Computed values

compound	symmetry	method	result
HfMn2Tl3Te6	C2/m	r2SCAN+rVV10	E_above_hull 14 meV per atom; atomization energy per atom 3.54 eV per atom; DOS(EF) 0.30 per eV per atom; bare Sommerfeld coefficient 8.5 mJ/(mol K²); theoretical density 7.76 g/cm^3; formation energy with SOC -0.531 eV per atom
GaAlBi	P-1	r2SCAN	E_above_hull 157 meV per atom; atomization energy per atom 2.76 eV per atom; DOS(EF) 0.37 per eV per atom; bare Sommerfeld coefficient 2.64 mJ/(mol K²); theoretical density 7.10 g/cm^3; formation energy with SOC 0.157 eV per atom
SnAlGaTa5	Fmmm	r2SCAN	E_above_hull 23 meV per atom; atomization energy per atom 6.41 eV per atom; DOS(EF) 0.58 per eV per atom; bare Sommerfeld coefficient 10.88 mJ/(mol K²); theoretical density 13.32 g/cm^3; formation energy with SOC -0.238 eV per atom
AgSn2Sb2	C2/m	r2SCAN+rVV10	E_above_hull 85 meV per atom; atomization energy per atom 3.07 eV per atom; DOS(EF) 0.33 per eV per atom; bare Sommerfeld coefficient 3.85 mJ/(mol K²); theoretical density 7.05 g/cm^3; formation energy with SOC 0.075 eV per atom
Ag3Au4Al2	C2/m	r2SCAN	E_above_hull 52 meV per atom; atomization energy per atom 3.45 eV per atom; DOS(EF) 0.25 per eV per atom; bare Sommerfeld coefficient 5.31 mJ/(mol K²); theoretical density 12.8 g/cm^3; formation energy with SOC -0.186 eV per atom
La9Mg5Ni4	P4/mmm	r2SCAN	E_above_hull 28 meV per atom; atomization energy per atom 3.65 eV per atom; DOS(EF) 0.84 per eV per atom; bare Sommerfeld coefficient 35.5 mJ/(mol K²); theoretical density 5.36 g/cm^3
Er3Ni7B2	P63/mmc	r2SCAN	E_above_hull 0.0 meV per atom; DOS(EF) 0.46 per eV per atom; bare Sommerfeld coefficient 13.1 mJ/(mol K²); theoretical density 10.13 g/cm^3
FeLaC	Fmmm	r2SCAN+rVV10	E_above_hull 104 meV per atom; atomization energy per atom 5.72 eV per atom; DOS(EF) 0.34 per eV per atom; bare Sommerfeld coefficient 2.43 mJ/(mol K²); theoretical density 6.82 g/cm^3
In5CuSr	P4/mmm	r2SCAN	E_above_hull 71 meV per atom; atomization energy per atom 2.77 eV per atom; DOS(EF) 0.46 per eV per atom; bare Sommerfeld coefficient 7.49 mJ/(mol K²); theoretical density 6.91 g/cm^3
GaZn5Sc2	Cmcm	r2SCAN	E_above_hull 52 meV per atom; atomization energy per atom 2.66 eV per atom; DOS(EF) 0.48 per eV per atom; bare Sommerfeld coefficient 8.96 mJ/(mol K²); theoretical density 6.01 g/cm^3
Pt2Pd4Mg2B	I4/mmm	r2SCAN	E_above_hull 0.0 meV per atom; atomization energy per atom 4.80 eV per atom; DOS(EF) 0.36 per eV per atom; bare Sommerfeld coefficient 7.56 mJ/(mol K²); theoretical density 11.09 g/cm^3; formation energy with SOC -0.635 eV per atom
HgSb2	I41/amd	r2SCAN+rVV10	E_above_hull 129 meV per atom; atomization energy per atom 1.98 eV per atom; DOS(EF) 0.35 per eV per atom; bare Sommerfeld coefficient 2.49 mJ/(mol K²); theoretical density 9.20 g/cm^3; formation energy with SOC 0.120 eV per atom
Ag2RhSc3	Cmmm	r2SCAN	E_above_hull 16 meV per atom; atomization energy per atom 4.40 eV per atom; DOS(EF) 0.66 per eV per atom; bare Sommerfeld coefficient 9.30 mJ/(mol K²); theoretical density 6.69 g/cm^3
La3Mg3IrIn2	P-62m	r2SCAN	E_above_hull 43 meV per atom; atomization energy per atom 3.74 eV per atom; DOS(EF) 1.03 per eV per atom; bare Sommerfeld coefficient 21.87 mJ/(mol K²); theoretical density 6.24 g/cm^3; formation energy with SOC -0.534 eV per atom
Al5IrCo4	P4/mmm	r2SCAN	E_above_hull 14 meV per atom; atomization energy per atom 5.03 eV per atom; DOS(EF) 0.24 per eV per atom; bare Sommerfeld coefficient 5.5 mJ/(mol K²); theoretical density 7.91 g/cm^3; formation energy with SOC -0.630 eV per atom
PtIr3La2P4	P-4m2	r2SCAN	E_above_hull 67 meV per atom; atomization energy per atom 5.97 eV per atom; DOS(EF) 0.39 per eV per atom; bare Sommerfeld coefficient 9.3 mJ/(mol K²); theoretical density 11.27 g/cm^3; formation energy with SOC -1.112 eV per atom
Pt4Pd2Ta	C2/m	r2SCAN	E_above_hull 59 meV per atom; atomization energy per atom 5.99 eV per atom; DOS(EF) 0.71 per eV per atom; bare Sommerfeld coefficient 11.76 mJ/(mol K²); theoretical density 18.17 g/cm^3; formation energy with SOC -0.425 eV per atom
MnCoGa	I4mm	r2SCAN	E_above_hull 0.0 meV per atom; atomization energy per atom 3.85 eV per atom; DOS(EF) 0.17 per eV per atom; bare Sommerfeld coefficient 1.20 mJ/(mol K²); theoretical density 7.94 g/cm^3
Ru2CaGeP	I4mm	r2SCAN	E_above_hull 0.0 meV per atom; atomization energy per atom 5.21 eV per atom; DOS(EF) 0.51 per eV per atom; bare Sommerfeld coefficient 6.00 mJ/(mol K²); theoretical density 6.78 g/cm^3
Ni2BiO4	Fd-3m	r2SCAN	E_above_hull 87 meV per atom; atomization energy per atom 4.38 eV per atom; DOS(EF) 0.31 per eV per atom; bare Sommerfeld coefficient 5.11 mJ/(mol K²); theoretical density 7.76 g/cm^3; formation energy with SOC -1.045 eV per atom
Cu2TiZr	P4/mmm	r2SCAN	E_above_hull 56 meV per atom; atomization energy per atom 4.64 eV per atom; DOS(EF) 0.52 per eV per atom; bare Sommerfeld coefficient 4.92 mJ/(mol K²); theoretical density 6.99 g/cm^3
InNi7Sb2	I4/mmm	r2SCAN	E_above_hull 116 meV per atom; atomization energy per atom 4.04 eV per atom; DOS(EF) 0.47 per eV per atom; bare Sommerfeld coefficient 11.2 mJ/(mol K²); theoretical density 8.86 g/cm^3; formation energy with SOC -0.037 eV per atom
Ru5MoZr2B2	P4/mbm	r2SCAN	E_above_hull 0.0 meV per atom; atomization energy per atom 6.69 eV per atom; DOS(EF) 0.29 per eV per atom; bare Sommerfeld coefficient 6.8 mJ/(mol K²); theoretical density 9.83 g/cm^3
Mn4Hf3Ge4	Immm	r2SCAN	E_above_hull 71 meV per atom; atomization energy per atom 4.79 eV per atom; DOS(EF) 0.43 per eV per atom; bare Sommerfeld coefficient 11.1 mJ/(mol K²); theoretical density 9.74 g/cm^3; formation energy with SOC -0.473 eV per atom